DFT results

At the vdW-DF2 level, C4NbTa7 in Pm, no. 6 shows a DOS within ~0.4 eV of EF of 0.290 states/eV per atom.